Computed values

With HSE06+SOC, we obtain for CdS0.625Te0.375/CdSe on ZnTe(001) an electron barrier from the first layer into the second of -0.209 eV, a hole barrier from the first layer into the second of 0.306 eV, a calculated first layer's gap of 1.28 eV and a calculated second layer's gap of 1.38 eV.